r2SCAN+U gives Mg9V10O24 (P-1) a unit cell volume (Z = 1) of 454.1 Å³. SevenNet-l3i5 (machine-learned potential) predicts that intermetallic Mn₄Pt₂ZnCu (C222) has a unit cell volume (16 atoms) of 224.6 Å³.